Formula & Symmetry & Case & Theory & Remark & Result \\
\hline
2H-CuScO$_{2}$ & - & - & r²SCAN & - & highest lattice vibrational frequency 747 cm^-1; highest longitudinal-optic mode frequency at the Brillouin zone centre 747 cm^-1; mean phonon frequency 335 cm^-1; Θ$_{D}$ from the first moment of the phonon DOS 642 K; width of the widest forbidden frequency range between phonon bands 48 cm^-1; ZPE 62.3 meV atom⁻¹ \\
Al$_{2}$O$_{3}$ covered by Al$_{3}$Ir & - & - & r2SCAN with HSE06 band edges & a learned potential made the glass; doubtful & p-SBH 4.654 eV \\
Cs$_{2}$Ca(SeO$_{3}$)$_{2}$ & R$\bar{3}$m, #166 & - & r²SCAN & - & avg. Bader vol. (Cs) 32.6 Å3; avg. Bader vol. (Ca) 12.1 Å3; avg. Bader vol. (Se) 15.6 Å3; avg. Bader vol. (O) 17.1 Å3 \\
Sn2Mg2S3Se & Pmm2 & - & HSE06 & - & lowest optical phonon frequency at Γ (imaginary shown as negative) -87.13 cm^-1 \\
Zr$_{4}$MnPd$_{3}$ & P4/mmm, #123 & - & r²SCAN & - & modulus of rigidity 30.7 GPa; Young's modulus 85.0 GPa; lateral contraction ratio ν 0.39; mass density 8.27 g/cc; K 124 GPa; universal anisotropy 0.58 \\
CuNb$_{3}$O$_{8}$ & C2/c, #15 & - & r2SCAN+D3(BJ) & - & electron effective mass m* 1.42 m_0 \\
Be2(BO3)I & R-3c & - & r²SCAN & - & electric field gradient (EFG) V$_{zz}$ at iodine nuclei 43.4 ×10²¹ V/m²; EFG asymmetry parameter η at the I site 0.00; absolute value of eQV_zz/h at the iodine nucleus 722 MHz; highest pure quadrupole resonance frequency of iodine 217 MHz \\
CuAlCOCl$_{4}$ & P$\bar{1}$, #2 & hole carriers & r2SCAN + SOC & The holes are so heavy that they may hop rather than move in bands, which the calculation assumes & maximum PF/τ at 300 K 2.8 ×10¹⁰ W/(m K² s); maximum PF/τ at 600 K 2.7 ×10¹⁰ W/(m K² s); maximum PF/τ at 900 K 2.5 ×10¹⁰ W/(m K² s) \\
PaRhSn & P$\bar{6}$2m, #189 & - & r²SCAN & - & Fermi velocity 1.87 10⁵ m/s \\
cubic BaF$_{2}$ (110)/pyrochlore Ca$_{2}$Nb$_{2}$O$_{7}$ (110) & - & - & r2SCAN+rVV10 with HSE06 band edges & - & valence band offset (BaF$_{2}$ relative to Ca$_{2}$Nb$_{2}$O$_{7}$) -3.09 eV; conduction band offset (BaF$_{2}$ relative to Ca$_{2}$Nb$_{2}$O$_{7}$) 2.82 eV \\
GaSn2Bi & I-42d & - & r2SCAN+rVV10 & - & calculated E$_{g}$ (with SOC) 0.00 eV \\
In (101) on top of ZnWO$_{4}$ (010) & - & - & r2SCAN+rVV10 with HSE06 band edges & - & n-SBH 0.44 eV \\
NbFeCo$_{2}$ & P4/mmm, #123 & - & r²SCAN & - & net magnetization 1.42 T; P(E$_{F}$) 2 % \\
Zr$_{2}$Pt$_{3}$ & Cmcm, #63 & - & r²SCAN & - & interband imaginary permittivity ε″ at 0.5 eV 56; interband imaginary permittivity ε″ at 0.75 eV 31; interband imaginary permittivity ε″ at 1 eV 24; interband imaginary permittivity ε″ at 1.25 eV 25; interband imaginary permittivity ε″ at 1.5 eV 16; interband imaginary permittivity ε″ at 2 eV 11 \\
KCaCdAlS$_{4}$ & Pc, #7 & - & DD-r2SCANH with spin-orbit coupling & - & smallest vertical gap relative to the band gap E$_{g}$, both from DD-r2SCANH 0.04 eV \\
Sc$_{5}$O$_{2}$N$_{3}$(10$\bar{1}$7) slab & R$\bar{3}$m, #166 & - & r²SCAN & - & surface formation energy 1.62 J/m2 \\